DFT results

Task: estimate the r2SCAN result for Pt7AlSn2 (I4/mmm).
Answer: mean interband ε2 from 800 to 2500 nm 40